Formula & Space group & Case & Method & Remark & Specific surface energy [J/m²] \\
\hline
Co3RhSn3Ge3Te6 & R-3 & (10-11) face, ISPIN = 1 & r2SCAN & may be polar & 0.7 \\
cubic spinel zinc germanate & Fd-3m & (100) face & r2SCAN & - & 1.1 \\
RbCaBrI2 & P21/m & (010) face, 6.9 Å thick & r2SCAN+SOC & doubtful: it includes the strain energy of another functional's geometry & 0.2 \\
CoTi2O5 (cobalt dititanate) & Cmcm & (023) face & PBEsol & - & 0.8 \\
YPtGa & Pnma & (101) face, YPt-terminated, with Y beneath & r2SCAN & - & 1.2 \\
Ca2YGa8 & Immm & (010) face, Ca2YGa8-terminated, with Ca2YGa8 beneath & r2SCAN & - & 1.0 \\
Ca3VN3 & Cmcm & (201) face & r2SCAN & - & 1.2 \\
C40 tantalum disilicide & - & (11-20) face, 7.9 Å thick & PBEsol & - & 2.5 \\
InGa4N2As3 & R3m & (11-20) surface, 3.7 Å film & LDA & doubtful: it includes the strain energy of another functional's geometry & 0.3 \\
Zr6FeGa2 & P-62m & (10-10) face, Zr-terminated, with Ga beneath & r2SCAN & - & 1.7 \\
MnFeAl & P4/nmm & (102) face & r2SCAN & - & 1.8 \\
NbSi & Cmcm & (112) face & r2SCAN & - & 1.8 \\